Computed values

| Compound | Symmetry | Theory | Result |
|---|---|---|---|
| Y3NiAg2 | C2/m | r²SCAN | unit cell volume 267.4 Å³; number of formula units Z 2 |
| SrAg2SiS4 | #121 | r²SCAN | unit cell volume (16 atoms) 351.2 Å³ |
| Ga4Ge2SeS | #82 | optB88-vdW | unit cell volume 393.3 Å³; number of atoms in the cell 16 |
| Sr2Cu3O5 | #71 | PET-MAD-S 1.6 (machine-learned potential) | unit cell volume 246.5 Å³; number of atoms in the cell 20; volume per atom 12.32 Å³ |
| Rb2PtTe2 | Immm | PET-OMat-S+D3(BJ) (machine-learned potential) | unit cell volume 341.2 Å³; number of formula units Z 2 |
| Zr2RuN | P63/mmc | AM05 | unit cell volume (Z = 2) 117.9 Å³ |
| Ba2ZnSO6 | R-3m | GGA-PBEsol | unit cell volume (hexagonal axes, Z = 6) 735.0 Å³ |
| InGaSSe | #186 | vdW-DF3-opt2 | unit cell volume 204.1 Å³; number of formula units Z 2; volume per atom 25.51 Å³ |
| ordered Ga0.75Al0.25P | #156 | GGA-PBEsol | unit cell volume (8 atoms) 161.4 Å³ |
| K3ScH5F | P1 | HSE | unit cell volume (Z = 1) 181.6 Å³; volume per atom 18.16 Å³ |
| Na2TmYTe4 | P2/m | r²SCAN+rVV10 | unit cell volume (8 atoms) 245.5 Å³ |
| Mg2MnWO6 | #14 | PET-OMat-S (machine-learned potential) | unit cell volume (Z = 2) 223.5 Å³ |
| ordered Sn0.5Ge0.5Te2 | #36 | rev-vdW-DF2 | unit cell volume (24 atoms) 743.9 Å³; volume per atom 31.00 Å³ |
| YV6W | #59 | r²SCAN | unit cell volume (Z = 10) 1295 Å³ |
| Sn5SiC6 | P31m | r²SCAN | unit cell volume (Z = 1) 179.5 Å³ |
| LiBaMnSb2 | #119 | r²SCAN | unit cell volume (10 atoms) 273.1 Å³ |
| VCo5 | Cmmm | MACE-MPA-0 (machine-learned potential) | unit cell volume (12 atoms) 131.7 Å³ |
| RbO3Br | #160 | GGA-PBE | unit cell volume (hexagonal axes, Z = 3) 295.7 Å³ |
| CaLa2O4 | #63 | r²SCAN | unit cell volume (Z = 4) 464.2 Å³ |
| HfZr2O | Pnna | r²SCAN | unit cell volume (16 atoms) 284.3 Å³ |
| Ti2CrSi6 | #21 | GGA-PBEsol | unit cell volume 235.1 Å³; number of atoms in the cell 18; volume per atom 13.06 Å³ |
| Ni3SnGe2 | P6/mmm | r²SCAN | unit cell volume (Z = 1) 88.68 Å³ |
| MgZn2-type TbRe2 | - | r²SCAN | unit cell volume (Z = 4) 223.2 Å³ |
| TaRhNiCu | #119 | r²SCAN+rVV10 | unit cell volume 105.0 Å³; number of formula units Z 2; volume per atom 13.13 Å³ |
| Ti2MoN3 | #164 | SevenNet-0 (machine-learned potential) | unit cell volume (Z = 1) 58.69 Å³ |
| TiMnCoGe | #216 | r²SCAN | unit cell volume 191.9 Å³; number of atoms in the cell 16 |
| ordered Hg0.5Cd0.5Se | #26 | OFR2 | unit cell volume (8 atoms) 229.7 Å³ |
| KIrS2 | P-3m1 | PBEsol0 | unit cell volume (Z = 1) 78.72 Å³ |
| RbBiS2 | #166 | r²SCAN+rVV10 | unit cell volume (hexagonal axes) 340.2 Å³; number of atoms in the cell 12 |
| ordered Sn1.5Si1.5C | #156 | r²SCAN | unit cell volume (8 atoms) 147.8 Å³ |
| CoV(PO4)2 | #11 | r²SCAN+U | unit cell volume 274.8 Å³; number of formula units Z 2 |
| Na2Cu2SeTe | #99 | r²SCAN | unit cell volume 123.8 Å³; number of formula units Z 1 |